Compound, Space group, Method, Volume of the conventional unit cell (16 atoms) [Å³], Volume per atom [Å³]
Cu2InAlO4, C2/m, DFT (PBE), 196.2, 12.26